Calculated properties

double perovskite MgO₆Sr₂U | GW (G₀W₀@r2SCAN) | spectral weight of the quasiparticle peak at the VBM: 0.76 | Z$_{CBM}$: 0.72
rock-salt tantalum monocarbide, Cu at infinite dilution | r2SCAN (remark: it replaces Ta; with a chemical potential of -1.38 eV for the replaced atom) | solution enthalpy referenced to the pure solute element: 2.43 eV
manganese(II) sulfite (space group P2$_1$/c) | r2SCAN+U | VB1–VB2 splitting in the spin channel of the VBM: 0.00 eV
ErAsTe (space group Pnma), (001) surface, outermost layer Er, subsurface Te | r2SCAN (remark: 4f levels left out) | theoretical E$_{gap}$ at the surface: 0.23 eV
VIr on GaAs(001) | r2SCAN | specific interfacial energy: 1.43 J/m^2
NbP(001) [I4$_1$md] on CaO(100) [Fm-3m] | r2SCAN+rVV10 | shortest film–substrate distance: 2.20 angstrom
CuMn$_2$InSe$_4$ (space group I-42m) | r2SCAN+rVV10 | vibrational free energy at 50 K: 26 meV/atom | vibrational free energy at 100 K: 20 meV/atom | vibrational free energy at 200 K: -3 meV/atom | vibrational free energy at 298 K: -38 meV/atom | vibrational free energy at 600 K: -188 meV/atom | vibrational free energy at 1000 K: -446 meV/atom
Zn$_6$VO$_4$(PO$_4$)$_3$ (space group P1), hole transport | r2SCAN+SOC (remark: The holes are so heavy that they may hop rather than move in bands, which the calculation assumes) | thermopower S with 1e+18 carriers/cm³ at room temperature: 713 uV/K | thermopower S with 1e+19 carriers/cm³ at room temperature: 515 uV/K | thermopower S with 1e+20 carriers/cm³ at room temperature: 318 uV/K | thermopower S with 1e+21 carriers/cm³ at room temperature: 130 uV/K
RbCaF$_3$(100) [Pm-3m]/CsH(100) [Fm-3m] | r2SCAN+rVV10 with HSE06 band edges | band offset VBM(RbCaF$_3$) − VBM(CsH): -4.40 eV | band offset CBM(RbCaF$_3$) − CBM(CsH): 1.09 eV
tetragonal rutile stannic oxide, neutral O vacancy, O-rich conditions | r2SCAN | ΔE$_f$ without atomic relaxation: 4.61 eV | change in total magnetization: 0.0 Bohr magnetons
Ni$_4$InSb (space group Cmcm) | r2SCAN | worst-axis ρ$_{0λ}$: 24.1 ×10⁻¹⁶ Ω m²
Hf$_2$ZrNi$_2$Pd$_2$As$_4$ (space group Pm) | r2SCAN | minimum nickel–arsenic bond distance d$_{min}$: 2.37 angstrom | minimum palladium–arsenic bond distance d$_{min}$: 2.48 angstrom | minimum hafnium–arsenic bond distance d$_{min}$: 2.59 angstrom | minimum zirconium–arsenic bond distance d$_{min}$: 2.72 angstrom
ordered Cd$_{0.25}$Mg$_{0.75}$S (space group Pmm2) | PBEsol | lowest optical-branch frequency at the BZ center (negative for an imaginary mode): 57.34 cm^-1 | orientationally averaged electronic relative permittivity ε$_r$,∞: 4.552 | n$_∞$ (orientational average): 2.134
carbon dioxide (space group P4$_2$/mnm), P = 6 GPa | HSE06 (remark: doubtful: it includes the strain energy of another functional's geometry) | enthalpy relative to the Cmce phase: -0.440 meV/atom
DyGa (space group Cmcm) | r2SCAN | bulk modulus K: 74 GPa
C5H8N2O5 (space group P-1) | r2SCAN+rVV10 | electron band mass: 11.00 m₀
CaCr$_6$Te$_{13}$O$_{36}$ (space group P3), (10-11) surface | r2SCAN | E$_{surf}$: 0.42 J/m^2
demartinite (potassium silicofluoride) | r2SCAN | square root of the per-axis mean-square displacement (MSD) of K at 298 K: 0.136 angstrom | square root of the per-axis mean-square displacement (MSD) of Si at 298 K: 0.108 angstrom | square root of the per-axis mean-square displacement (MSD) of F at 298 K: 0.142 angstrom
Zr$_2$CN$_4$ (space group P-3m1) | PBEsol | Debye temperature derived from elastic moduli: 384.4 K
tribarium tungstate (space group Fm-3m) | r2SCAN | tungsten electric field gradient (V$_{zz}$): 0.00 ×10²¹ V/m² | oxygen electric field gradient (V$_{zz}$): -1.83 ×10²¹ V/m² | asymmetry parameter η of the O EFG tensor: 0.00 | magnitude of C$_Q$(O): 1.13 MHz | highest NQR transition frequency for O: 0.339 MHz
K3YV2O8 (space group P-3m1), (0001) surface, ending in half a plane of K over O, from the bulk band edges | r2SCAN | surface EA: 2.58 eV
amorphous Nb35La34Zr31 oxide | r2SCAN+rVV10 (remark: a learned potential made the glass; this method failed its lab check; its conductivities tend to be low) | Allen-Feldman thermal conductivity at 100 K: 0.410 W/(m K) | Allen-Feldman thermal conductivity at 150 K: 0.558 W/(m K) | Allen-Feldman thermal conductivity at 200 K: 0.663 W/(m K) | Allen-Feldman thermal conductivity at 250 K: 0.738 W/(m K) | Allen-Feldman thermal conductivity at 400 K: 0.856 W/(m K) | Allen-Feldman thermal conductivity at 500 K: 0.892 W/(m K)
rock-salt KBr (space group Fm-3m), electrons | r2SCAN+SOC | highest power factor normalised by the relaxation time at room temperature: 2.6 ×10¹⁰ W/(m K² s) | highest power factor normalised by the relaxation time at 600 K: 7.1 ×10¹⁰ W/(m K² s) | highest power factor normalised by the relaxation time at 900 K: 13 ×10¹⁰ W/(m K² s)
NdMoO4Br (space group P-1), Nb on Mo's site, site 2i at 0.27 0.59 0.63 | r2SCAN with HSE06 band edges (remark: further charges may be stable; 4f levels left out) | ε(-1/0) − E$_v$: 1.08 eV | E$_c$ − ε(-1/0): 1.99 eV